First-principles data

## C₁₂H₁₁CdCl₂N₅O₃ [P-1]
r2SCAN+rVV10 results
mean atomic volume: 10.8 Å3/atom

## Y₃Ni₂Si₂ [Pbcm]
r2SCAN results
mean atomic volume: 18.9 Å3/atom